Calculated properties

r2SCAN+rVV10 gives amorphous As18Sb11Sn8Se63 (remark: a learned potential made the glass) a zero-frequency dielectric constant of 18.2. r2SCAN predicts that Ti<sub>6</sub>Ta<sub>3</sub>Pb<sub>4</sub>C<sub>6</sub>Sb<sub>2</sub> (space group C2/m) has a crystal density of 9.03 g/cm^3, an energy relative to competing phases of 34 meV atom⁻¹, a cohesive energy of the solid of 6.08 eV atom⁻¹ and a total DOS at the Fermi energy of 0.23 per eV per atom. HSE06 predicts that Si on Ga's site next to a vacancy of Ga in CuAu-I ordered InGaAs2 (space group P-4m2) (an ordered alloy) (remark: Si_Ga–v_Ga(-2) can rearrange into a lower defect; Si_Ga–v_Ga can rearrange into a lower defect; v_Ga can rearrange into a lower defect) has a binding energy of the complex for Fermi level at the conduction band minimum (> 0 is attractive) of 0.88 eV. Boltzmann equation in r2SCAN gives LaScP<sub>2</sub>O<sub>2</sub>N<sub>4</sub> (space group C2/c) (temperature: 300) a mean phonon thermal conductivity at 300 K calculated with the r2SCAN functional of 9.3 W m⁻¹ K⁻¹, a lattice thermal conductivity along the least conductive direction at 300 K (BTE, r2SCAN) of 5.85 W m⁻¹ K⁻¹, a ratio of largest to smallest principal lattice thermal conductivity at 300 K from the phonon Boltzmann equation at the r²SCAN level of 2.14, a mean ratio of phonon line width to phonon frequency at 300 K (DFT-BTE, r2SCAN) of 1.07 % and a fraction of the phonon thermal conductivity carried by interband tunneling at 300 K (r2SCAN BTE) of 3.92 %. r2SCAN+U+rVV10 predicts that MnSnCl<sub>4</sub> (space group Pmn2<sub>1</sub>) has a single-layer electron affinity of 2.81 eV, an out-of-plane distance between a layer's outermost nuclei of 3.47 Å, a centre-to-centre layer separation in the crystal of 4.37 Å and a distance of closest approach between atoms of different layers of 3.13 Å. r2SCAN+rVV10 gives Pt<sub>3</sub>Te<sub>8</sub> (space group R-3) a formation energy from the elements of -0.27 eV atom⁻¹. r2SCAN gives MgNiPd<sub>2</sub> (space group P4/mmm) an average interband dielectric loss factor ε″ over the 800–2500 nm band of 59. r2SCAN with spin–orbit coupling predicts that InTe (space group R-3m) (remark: The undoped crystal's own electrons and holes change the coefficient by 10 μV/K or more up to 10¹⁸ per cm³ at 600 K and up to 10¹⁹ at 900 K, and the second set's often at heavier doping and lower temperature too. Those values hang on the gap, and on giving electrons and holes the same relaxation time. r2SCAN usually makes a gap too narrow. HSE06 gives these bands a gap of 0.84 eV) has a 300 K conductivity-to-relaxation-time ratio (undoped) of 4.7e-05 ×10¹⁸ per Ω m s, a 600 K conductivity-to-relaxation-time ratio (undoped) of 0.025 ×10¹⁸ per Ω m s and a 900 K conductivity-to-relaxation-time ratio (undoped) of 0.26 ×10¹⁸ per Ω m s. r2SCAN gives La(OH)<sub>2</sub>I (space group P2<sub>1</sub>/m) a distance to the convex hull of 0.0 meV atom⁻¹, a cohesive energy of the solid of 4.67 eV atom⁻¹, a crystal density of 5.25 g/cm^3 and a SOC-corrected formation energy of -2.080 eV atom⁻¹. HSE06 with spin–orbit coupling gives hole carriers in Ba<sub>4</sub>MgSi<sub>2</sub>N<sub>6</sub> (space group Fddd) a maximum S²σ/τ at 300 K of 22 ×10¹⁰ W/(m K² s), a maximum S²σ/τ at 600 K of 34 ×10¹⁰ W/(m K² s) and a maximum S²σ/τ at 900 K of 36 ×10¹⁰ W/(m K² s). r2SCAN gives V<sub>5</sub>Mo<sub>4</sub>Zn (space group P4/mmm) an average Bader volume of V of 11.0 Å^3, an average Bader volume of Mo of 17.9 Å^3 and an average Bader volume of Zn of 15.5 Å^3. r2SCAN predicts that Hf<sub>2</sub>GeAs (space group P4/mmm) has a Re ε<sub>r</sub> at 633 nm wavelength of 8.7 and an imaginary part of the relative permittivity at 633 nm of 14. r2SCAN with spin–orbit coupling predicts that CaC2 (space group C2/m) has a magnitude of the valence-band spin splitting of 0.00 meV, a valence-band spin-splitting strength α<sub>v</sub> of 0.00 eV Å, a conduction band spin-splitting energy of 0.00 meV and a conduction band spin splitting parameter α<sub>c</sub> of 0.00 eV Å. r2SCAN predicts that La<sub>2</sub>Au<sub>3</sub>Sn (space group Pmm2) has a perceptual lightness L* of 74, an a* (CIELAB colour) of 0.00, a CIELAB yellow-blue coordinate b* of 4 and a C* of 4. r2SCAN gives ordered Zn<sub>2</sub>Ga<sub>0.5</sub>Al<sub>0.5</sub> (space group Pmmm) an electric field gradient (EFG) V<sub>zz</sub> at gallium nuclei of 2.51 ×10²¹ V/m², a Ga quadrupolar asymmetry parameter η<sub>Q</sub> of 0.76, an unsigned quadrupole coupling constant (QCC) of Ga of 10.4 MHz, a highest Ga NQR frequency of 5.66 MHz, an electric field gradient (EFG) V<sub>zz</sub> at aluminum nuclei of -0.54 ×10²¹ V/m² and an Al quadrupolar asymmetry parameter η<sub>Q</sub> of 0.25. r2SCAN with spin–orbit coupling gives MnPd<sub>6</sub>Cu<sub>2</sub> (space group C2/m) an orbital magnetic moment of copper with spins along the b axis of 0.002 μ_B. r2SCAN predicts that Ti6Ni5Zn (space group C2/m) has a volume of 13.7 Å^3/atom. SevenNet-l3i5 (machine-learned potential) gives MgMoTeO<sub>6</sub> (space group P312) (with the lattice vectors of MgMnTeO<sub>6</sub>) a lowest ω<sub>opt</sub>(Γ) (< 0 if imaginary) of 95.30 cm⁻¹. r2SCAN predicts that ZrCuAl (space group Imma) has an electric field gradient (EFG) V<sub>zz</sub> at zirconium nuclei of -0.39 ×10²¹ V/m², a Zr quadrupolar asymmetry parameter η<sub>Q</sub> of 0.90, an unsigned quadrupole coupling constant (QCC) of Zr of 1.65 MHz, a highest Zr NQR frequency of 0.443 MHz, an electric field gradient (EFG) V<sub>zz</sub> at copper nuclei of 2.50 ×10²¹ V/m² and a Cu quadrupolar asymmetry parameter η<sub>Q</sub> of 0.60. TM predicts that Cu<sub>4</sub>Al (space group P2<sub>1</sub>/m) (remark: doubtful: it includes the strain energy of another functional's geometry) has a formation energy from the elements of -0.15 eV atom⁻¹. r2SCAN predicts that MgCdZn4Se2Te4 (space group C222) (+2.4% shear strain between [100] and [010]) has a lowest ω<sub>opt</sub>(Γ) (< 0 if imaginary) of 43.10 cm⁻¹, a mean electronic dielectric constant ε<sub>∞</sub> of 6.889 and a long-wavelength index of refraction (isotropic average) of 2.625. r2SCAN gives YPt<sub>2</sub>Al<sub>9</sub> (space group I4<sub>1</sub>/amd) an intensity reflection coefficient at 450 nm of 64 %, an intensity reflection coefficient at 550 nm of 66 %, an intensity reflection coefficient at 633 nm of 66 % and an intensity reflection coefficient at 650 nm of 66 %. r2SCAN gives CuMnIrS<sub>4</sub> (space group Imma) a density of states at the Fermi level of 0.20 per eV per atom. HSE06 gives a tetragonal GdNbO<sub>4</sub>(001) slab (outermost layer 2 O, subsurface GdNb, from the bulk band edges) a valence band maximum below the vacuum level of 8.38 eV.